1. orthorhombic CoRu intermetallic in Pmma, at 600 K: r2SCAN (remark: metallic, and in good metals electrons carry most of the heat; the lattice part leaves out scattering by electrons, so may be too high) lattice thermal conductivity (a) 12 W/(m K), lattice thermal conductivity (b) 8.2 W/(m K), lattice thermal conductivity (c) 8.1 W/(m K)
2. brannerite-type magnesium metavanadate, at 300 K: r2SCAN+rVV10 lattice thermal conductivity 7.9 W/(m K), isotopically pure lattice thermal conductivity 7.9 W/(m K), lattice thermal conductivity in 100 nm grains 6.4 W/(m K), lattice thermal diffusivity 3.3 mm²/s, isochoric heat capacity 2.39 MJ/(m³ K), heat capacity weighted anharmonic linewidth percent of frequency 1.9
3. Ca6N2Se3 in R-3c, at 300 K: r2SCAN lattice thermal conductivity 2.7 W/(m K), isotopically pure lattice thermal conductivity 2.7 W/(m K), lattice thermal conductivity in 100 nm grains 2.1 W/(m K), lattice thermal diffusivity 1.5 mm²/s, isochoric heat capacity 1.72 MJ/(m³ K), heat capacity weighted anharmonic linewidth percent of frequency 2.7
4. orthorhombic Mg2ZnSb2 (magnesium zinc antimonide) in Ibam, at 300 K: r2SCAN (remark: metallic, and in good metals electrons carry most of the heat; the lattice part leaves out scattering by electrons, so may be too high) lattice thermal conductivity 1.3 W/(m K), isotopically pure lattice thermal conductivity 1.3 W/(m K), lattice thermal conductivity in 100 nm grains 0.99 W/(m K), lattice thermal diffusivity 0.80 mm²/s, isochoric heat capacity 1.66 MJ/(m³ K), heat capacity weighted anharmonic linewidth percent of frequency 7.0
5. tetragonal MnGaTaO6 (manganese gallium tantalum oxide) in P4_2nm, at 300 K: r2SCAN+U lattice thermal conductivity 10 W/(m K), isotopically pure lattice thermal conductivity 10 W/(m K), lattice thermal conductivity in 100 nm grains 6.0 W/(m K), lattice thermal diffusivity 3.5 mm²/s, isochoric heat capacity 2.94 MJ/(m³ K), heat capacity weighted anharmonic linewidth percent of frequency 1.7
6. BiCrGeO6 in P42nm, at 600 K: r2SCAN+U lattice thermal conductivity (a) 6.8 W/(m K), lattice thermal conductivity (b) 6.8 W/(m K), lattice thermal conductivity (c) 7.8 W/(m K)
7. jacobsite (manganous ferrite), at 600 K: r2SCAN+U lattice thermal conductivity 7.9 W/(m K), isotopically pure lattice thermal conductivity 7.9 W/(m K), lattice thermal conductivity in 100 nm grains 5.0 W/(m K), lattice thermal diffusivity 2.2 mm²/s, isochoric heat capacity 3.50 MJ/(m³ K), heat capacity weighted anharmonic linewidth percent of frequency 4.5
8. PbFCl-type FNdSe, at 300 K: r2SCAN lattice thermal conductivity (a) 4.8 W/(m K), lattice thermal conductivity (b) 4.8 W/(m K), lattice thermal conductivity (c) 3.9 W/(m K)
9. K6CuSi2O8 in P-1, at 300 K: r2SCAN lattice thermal conductivity 1.3 W/(m K), isotopically pure lattice thermal conductivity 1.3 W/(m K), lattice thermal conductivity in 100 nm grains 1.2 W/(m K), lattice thermal diffusivity 0.69 mm²/s, isochoric heat capacity 1.93 MJ/(m³ K), heat capacity weighted anharmonic linewidth percent of frequency 3.8
10. orthorhombic MnAlSi (manganese aluminum silicide) in Pnma, at 300 K: r2SCAN lattice thermal conductivity (a) 22 W/(m K), lattice thermal conductivity (b) 24 W/(m K), lattice thermal conductivity (c) 22 W/(m K)
11. MnCrSb2O8 in Cmmm, at 300 K: r2SCAN+U lattice thermal conductivity (a) 27 W/(m K), lattice thermal conductivity (b) 17 W/(m K), lattice thermal conductivity (c) 39 W/(m K)
12. monoclinic Mn2RhSe4 (manganese rhodium selenide) in Cm, at 600 K: r2SCAN (remark: metallic, and in good metals electrons carry most of the heat; the lattice part leaves out scattering by electrons, so may be too high) lattice thermal conductivity 0.97 W/(m K), isotopically pure lattice thermal conductivity 0.97 W/(m K), lattice thermal conductivity in 100 nm grains 0.88 W/(m K), lattice thermal diffusivity 0.47 mm²/s, isochoric heat capacity 2.04 MJ/(m³ K), heat capacity weighted anharmonic linewidth percent of frequency 6.4
13. monoclinic BaGeS4Si in P2_1/m, at 600 K: r2SCAN+rVV10 lattice thermal conductivity 1.1 W/(m K), isotopically pure lattice thermal conductivity 1.1 W/(m K), lattice thermal conductivity in 100 nm grains 0.88 W/(m K), lattice thermal diffusivity 0.67 mm²/s, isochoric heat capacity 1.57 MJ/(m³ K), heat capacity weighted anharmonic linewidth percent of frequency 6.2
14. double perovskite BiO6Sr2Y, at 600 K: r2SCAN lattice thermal conductivity (a) 1.9 W/(m K), lattice thermal conductivity (b) 1.8 W/(m K), lattice thermal conductivity (c) 1.9 W/(m K)
15. monoclinic ordered Mg0.25Zn0.75S in Pm, at 600 K: r2SCAN lattice thermal conductivity (a) 7.2 W/(m K), lattice thermal conductivity (b) 7.8 W/(m K), lattice thermal conductivity (c) 6.2 W/(m K)
16. tetragonal pentavanadium trisilicide, at 300 K: r2SCAN (remark: metallic, and in good metals electrons carry most of the heat; the lattice part leaves out scattering by electrons, so may be too high) lattice thermal conductivity (a) 16 W/(m K), lattice thermal conductivity (b) 16 W/(m K), lattice thermal conductivity (c) 16 W/(m K); vs measured: thermal conductivity = 13 W/(m K) (293 K)